TbMnSi [#62] was studied in r²SCAN, where its highest spin magnetic moment μ_spin in any atom-centred sphere with 4f moments left out equals 3.65 μ_B and its energy by which the best altermagnetic configuration is favored over the best non-altermagnetic one equals -88 meV per magnetic atom.